{"formula": "HfMo2C2", "sg": "R-3m", "xc": "MACE-MPA-0 (machine-learned potential)", "volume of the conventional unit cell (hexagonal axes, 15 atoms) [Å³]": 185.9}
{"formula": "Ba4Au2BiP", "sg": "Pmmm", "xc": "MACE-MPA-0 (machine-learned potential)", "unit-cell volume [Å³]": 275.0, "number of atoms in the cell": 8}
{"formula": "orthorhombic CsRbInBr₅", "sg": "Pmmm, #47", "xc": "HSE06", "volume of the unit cell (Z = 1) [Å³]": 332.8}
{"formula": "tetragonal KNa₂AuO₂", "sg": "I4mm, #107", "xc": "PBE+D3(BJ)", "unit cell volume (12 atoms) [Å³]": 219.1, "volume per atom [Å³]": 18.25}
{"formula": "triclinic AgBiP₂S₆", "sg": "P1̄, #2", "xc": "HSE06+D3", "unit cell volume (Z = 2) [Å³]": 414.4}
{"formula": "trigonal Zr₂PdNi₃Al₂", "sg": "P3m1, #156", "xc": "MACE-MPA-0 (machine-learned potential)", "unit cell volume [Å³]": 123.2, "number of formula units Z": 1}
{"formula": "FeAlO3", "sg": "R-3", "xc": "r2SCAN+U", "volume of the unit cell (hexagonal axes) [Å³]": 281.4, "number of atoms in the cell": 30, "volume per atom [Å³]": 9.380}
{"formula": "tetragonal MoFeGa", "sg": "I4mm, #107", "xc": "GGA-PBEsol", "remark": "doubtful", "unit cell volume [Å³]": 77.74, "number of atoms in the cell": 6}
{"formula": "ErCrTeO6", "sg": "P-31c", "xc": "r2SCAN+U", "unit-cell volume (Z = 2) [Å³]": 216.7}
{"formula": "tetragonal Mg₂Pd", "sg": "I4/mmm, #139", "xc": "r²SCAN", "volume of the unit cell (Z = 2) [Å³]": 106.4, "volume per atom [Å³]": 17.73}
{"formula": "monoclinic In₂IrO₅", "sg": "C2/c, #15", "xc": "r²SCAN", "volume of the unit cell (Z = 20) [Å³]": 1904}
{"formula": "ZnTiGeO5", "sg": "C2/c", "xc": "HSE06", "volume of the conventional unit cell [Å³]": 386.9, "number of formula units Z": 4}
{"formula": "CuMnS2", "sg": "I-42d", "xc": "GGA-PBE", "unit cell volume (Z = 4) [Å³]": 302.6, "volume per atom [Å³]": 18.91}
{"formula": "B2 AuZn", "sg": "Pm-3m", "xc": "GGA-PBE", "unit cell volume (Z = 1) [Å³]": 32.39}
{"formula": "orthorhombic Li₄Al₃", "sg": "Immm, #71", "xc": "PET-OMat-S (machine-learned potential)", "unit cell volume (14 atoms) [Å³]": 229.5}
{"formula": "rocksalt yttrium monosulfide", "xc": "LDA", "cell volume V (8 atoms) [Å³]": 159.3, "volume per atom [Å³]": 19.91}
{"formula": "Mg14ZnAl", "sg": "P-6m2", "xc": "r²SCAN", "volume of the unit cell [Å³]": 342.2, "number of atoms in the cell": 16, "volume per atom [Å³]": 21.39}
{"formula": "Ru2Pt2PdMn2Ni", "sg": "C2/m", "xc": "r²SCAN", "remark": "doubtful", "volume of the conventional unit cell (Z = 2) [Å³]": 221.5}
{"formula": "hexagonal Mg₁₄SnBi", "sg": "P6̄m2, #187", "xc": "r²SCAN", "unit cell volume (Z = 1) [Å³]": 367.2}
{"formula": "monoclinic BiScTe₃", "sg": "C2/m, #12", "xc": "r2SCAN+rVV10", "volume of the unit cell (Z = 4) [Å³]": 658.4, "volume per atom [Å³]": 32.92}
{"formula": "rhombohedral Sb2Te3", "sg": "R-3m", "xc": "revPBE", "remark": "it relaxed far from the starting structure", "volume of the unit cell (hexagonal axes, 15 atoms) [Å³]": 690.3}
{"formula": "Ru2AlGa", "sg": "P4/mmm", "xc": "PET-OMAD-S (machine-learned potential)", "conventional cell volume (4 atoms) [Å³]": 52.93}
{"formula": "cubic TiPtSi", "sg": "F4̄3m, #216", "xc": "MACE-MPA-0 (machine-learned potential)", "volume of the conventional unit cell (12 atoms) [Å³]": 205.7}
{"formula": "rhombohedral Pb₆TeO₆F₆", "sg": "R3̄, #148", "xc": "r²SCAN", "unit cell volume (hexagonal axes) [Å³]": 969.6, "number of atoms in the cell": 57}
{"formula": "hexagonal Ba₂YZn₆", "sg": "P6/mmm, #191", "xc": "r²SCAN", "volume of the conventional unit cell (9 atoms) [Å³]": 223.6}
{"formula": "tetragonal ordered Hf₀.₅Ti₀.₅O₂", "sg": "I4₁md, #109", "xc": "GGA-PBE", "cell volume V [Å³]": 277.4, "number of atoms in the cell": 24}
{"formula": "Pb5Si2C", "sg": "Cmm2", "xc": "MS-B86bl", "unit cell volume [Å³]": 431.4, "number of formula units Z": 2}
{"formula": "trigonal CaZn₂As₂", "sg": "P3̄m1, #164", "xc": "GGA-PBEsol", "cell volume V (5 atoms) [Å³]": 101.9, "volume per atom [Å³]": 20.37}
{"formula": "orthorhombic Mg₂Ru₃In", "sg": "Cmmm, #65", "xc": "BEEF-vdW", "volume of the conventional unit cell (12 atoms) [Å³]": 193.4}
{"formula": "NbNi2Al", "sg": "P4/mmm", "xc": "r2SCAN+rVV10", "volume of the unit cell [Å³]": 50.99, "number of formula units Z": 1}
{"formula": "hexagonal InHf₄N₃", "sg": "P6₃/mmc, #194", "xc": "r²SCAN", "conventional cell volume [Å³]": 226.1, "number of atoms in the cell": 16, "volume per atom [Å³]": 14.13}
{"formula": "orthorhombic BaMn₃O₄", "sg": "Pmn2₁, #31", "xc": "PBE+U", "volume of the conventional unit cell (Z = 2) [Å³]": 259.0}